formula & space group & functional & result \\
\hline
Mn3CoSb2 & R3m & r2SCAN meta-GGA & conventional cell volume (hexagonal axes) 322.6 Å³; number of formula units Z 3 \\
TaTi3Zn2Si2 & Cmme & GGA-PBEsol & volume of the conventional unit cell (Z = 4) 466.5 Å³ \\